DFT results

Formula; Theory; Remark; n-type pinning energy below the conduction band minimum [eV]
cuspidine (Ca4Si2O7F2); r2SCAN with HSE06 band edges; only lower bounds; 1.02